First-principles data

| Crystal | Space group | Method | Result |
|---|---|---|---|
| In6NSb2PAs2 | Cm, no. 8 | GGA-PBEsol | cell volume (Z = 2) 648.0 Å³ |
| ScGa2AlO6 | C2/c | GGA-PBEsol | cell volume (Z = 4) 429.4 Å³ |
| Ru2Sn3Pb | Fmm2, no. 42 | GGA-PBEsol | cell volume (Z = 4) 473.7 Å³ |
| GeO2 (germanium(IV) oxide) | C2/m, no. 12 | SevenNet-0 (machine-learned potential) | cell volume (72 atoms) 1597 Å³ |
| Sc2CSb | P63/mmc | r2SCAN+SOC | cell volume 144.0 Å³; number of atoms in the cell 8 |
| HfRe2 | P63/mmc | GGA-PBE | cell volume 207.4 Å³; number of atoms in the cell 12 |
| Sb3GaSe4Te2 | Cm | rev-vdW-DF2 | cell volume 556.4 Å³; number of atoms in the cell 20 |
| Zn2AuAlTe4 | I-42m, no. 121 | r2SCAN+rVV10 | cell volume 461.3 Å³; number of atoms in the cell 16 |